| Crystal | Symmetry | Case | Functional | Remark | Result |
|---|---|---|---|---|---|
| thallium hexachlorostannate | Fm-3m, No. 225 | hole transport | r2SCAN + spin-orbit coupling | - | Seebeck coefficient at 300 K (doping 1e+18 per cm³) 742 μV/K; Seebeck coefficient at 300 K (doping 1e+19 per cm³) 544 μV/K; Seebeck coefficient at 300 K (doping 1e+20 per cm³) 347 μV/K; Seebeck coefficient at 300 K (doping 1e+21 per cm³) 157 μV/K |
| Zn2In2S5 | P63mc, No. 186 | hole transport | HSE06 + spin-orbit coupling | - | Seebeck coefficient at 300 K (doping 1e+18 per cm³) 527 μV/K; Seebeck coefficient at 300 K (doping 1e+19 per cm³) 333 μV/K; Seebeck coefficient at 300 K (doping 1e+20 per cm³) 162 μV/K; Seebeck coefficient at 300 K (doping 1e+21 per cm³) 9 μV/K |
| TiRuIrIn | F-43m | electrons | r2SCAN + spin-orbit coupling | The undoped crystal's own electrons and holes change the coefficient by 10 μV/K or more up to 10²¹ per cm³ at 300 K, up to 10²¹ at 600 K and up to 10²¹ at 900 K, and the second set's often at heavier doping and lower temperature too. Those values, of which some even have their sign reversed, hang on the overlap, and on giving electrons and holes the same relaxation time. HSE06 gives these bands a gap of 0.26 eV | Seebeck coefficient at 300 K (doping 1e+18 per cm³) -28 μV/K; Seebeck coefficient at 300 K (doping 1e+19 per cm³) -32 μV/K; Seebeck coefficient at 300 K (doping 1e+20 per cm³) -57 μV/K; Seebeck coefficient at 300 K (doping 1e+21 per cm³) -67 μV/K |
| eta-TiNi3 | P63/mmc | electrons | r2SCAN + spin-orbit coupling | The undoped crystal's own electrons and holes change the coefficient by 10 μV/K or more up to 10²¹ per cm³ at 300 K, up to 10²¹ at 600 K and up to 10²¹ at 900 K, and the second set's often at heavier doping and lower temperature too. Those values, of which some even have their sign reversed, hang on the overlap, and on giving electrons and holes the same relaxation time | Seebeck coefficient at 300 K (doping 1e+18 per cm³) -2 μV/K; Seebeck coefficient at 300 K (doping 1e+19 per cm³) -2 μV/K |
| bismuth diselenide | C2/m, No. 12 | hole transport | r2SCAN + spin-orbit coupling | The undoped crystal's own electrons and holes change the coefficient by 10 μV/K or more up to 10¹⁸ per cm³ at 600 K and up to 10¹⁹ at 900 K, and the second set's often at heavier doping and lower temperature too. Those values hang on the gap, and on giving electrons and holes the same relaxation time. r2SCAN usually makes a gap too narrow. HSE06 gives these bands a gap of 0.70 eV | Seebeck coefficient at 300 K (doping 1e+18 per cm³) 440 μV/K; Seebeck coefficient at 300 K (doping 1e+19 per cm³) 250 μV/K; Seebeck coefficient at 300 K (doping 1e+20 per cm³) 105 μV/K; Seebeck coefficient at 300 K (doping 1e+21 per cm³) 47 μV/K |
| Sr6CaHf(BO3)6 | R-3, No. 148 | hole transport | HSE06 + spin-orbit coupling | The holes are so heavy that they may hop rather than move in bands, which the calculation assumes | Seebeck coefficient at 300 K (doping 1e+18 per cm³) 766 μV/K; Seebeck coefficient at 300 K (doping 1e+19 per cm³) 568 μV/K; Seebeck coefficient at 300 K (doping 1e+20 per cm³) 369 μV/K; Seebeck coefficient at 300 K (doping 1e+21 per cm³) 164 μV/K |
| Pb4TiO6 | Cc, No. 9 | hole transport | HSE06 + spin-orbit coupling | - | Seebeck coefficient at 300 K (doping 1e+18 per cm³) 661 μV/K; Seebeck coefficient at 300 K (doping 1e+19 per cm³) 463 μV/K; Seebeck coefficient at 300 K (doping 1e+20 per cm³) 270 μV/K; Seebeck coefficient at 300 K (doping 1e+21 per cm³) 88 μV/K |
| cesium hydrogen selenate | P21/c, No. 14 | conduction-band electrons | r2SCAN + spin-orbit coupling | - | Seebeck coefficient at 300 K (doping 1e+18 per cm³) -426 μV/K; Seebeck coefficient at 300 K (doping 1e+19 per cm³) -234 μV/K; Seebeck coefficient at 300 K (doping 1e+20 per cm³) -80 μV/K |
| Ga3BN4 | Cm, No. 8 | conduction-band electrons | HSE06 + spin-orbit coupling | - | Seebeck coefficient at 300 K (doping 1e+18 per cm³) -337 μV/K; Seebeck coefficient at 300 K (doping 1e+19 per cm³) -155 μV/K; Seebeck coefficient at 300 K (doping 1e+20 per cm³) -43 μV/K |
| PZT 75/25 | Pm, No. 6 | hole transport | r2SCAN + spin-orbit coupling | - | Seebeck coefficient at 300 K (doping 1e+18 per cm³) 544 μV/K; Seebeck coefficient at 300 K (doping 1e+19 per cm³) 346 μV/K; Seebeck coefficient at 300 K (doping 1e+20 per cm³) 162 μV/K; Seebeck coefficient at 300 K (doping 1e+21 per cm³) 53 μV/K |
| Mg2OsH6 | Fm-3m, No. 225 | hole transport | r2SCAN + spin-orbit coupling | The holes are so heavy that they may hop rather than move in bands, which the calculation assumes | Seebeck coefficient at 300 K (doping 1e+18 per cm³) 787 μV/K; Seebeck coefficient at 300 K (doping 1e+19 per cm³) 589 μV/K; Seebeck coefficient at 300 K (doping 1e+20 per cm³) 392 μV/K; Seebeck coefficient at 300 K (doping 1e+21 per cm³) 202 μV/K |
| scheelite-type LuVO4 | I41/a | electrons | r2SCAN + spin-orbit coupling | - | Seebeck coefficient at 300 K (doping 1e+18 per cm³) -618 μV/K; Seebeck coefficient at 300 K (doping 1e+19 per cm³) -421 μV/K; Seebeck coefficient at 300 K (doping 1e+20 per cm³) -229 μV/K; Seebeck coefficient at 300 K (doping 1e+21 per cm³) -81 μV/K |
| BaP3 | P21/c, No. 14 | hole transport | r2SCAN + spin-orbit coupling | - | Seebeck coefficient at 300 K (doping 1e+18 per cm³) 636 μV/K; Seebeck coefficient at 300 K (doping 1e+19 per cm³) 440 μV/K; Seebeck coefficient at 300 K (doping 1e+20 per cm³) 253 μV/K; Seebeck coefficient at 300 K (doping 1e+21 per cm³) 96 μV/K |
| h-boron nitride | P63/mmc, No. 194 | conduction-band electrons | r2SCAN + spin-orbit coupling | - | Seebeck coefficient at 300 K (doping 1e+18 per cm³) -605 μV/K; Seebeck coefficient at 300 K (doping 1e+19 per cm³) -408 μV/K; Seebeck coefficient at 300 K (doping 1e+20 per cm³) -215 μV/K; Seebeck coefficient at 300 K (doping 1e+21 per cm³) -67 μV/K |
| calcium azide | Fddd, No. 70 | hole transport | HSE06 + spin-orbit coupling | - | Seebeck coefficient at 300 K (doping 1e+18 per cm³) 814 μV/K; Seebeck coefficient at 300 K (doping 1e+19 per cm³) 615 μV/K; Seebeck coefficient at 300 K (doping 1e+20 per cm³) 417 μV/K; Seebeck coefficient at 300 K (doping 1e+21 per cm³) 215 μV/K |
| Al2WO6 | P-31m, No. 162 | conduction-band electrons | r2SCAN + spin-orbit coupling | - | Seebeck coefficient at 300 K (doping 1e+18 per cm³) -735 μV/K; Seebeck coefficient at 300 K (doping 1e+19 per cm³) -537 μV/K; Seebeck coefficient at 300 K (doping 1e+20 per cm³) -340 μV/K; Seebeck coefficient at 300 K (doping 1e+21 per cm³) -154 μV/K |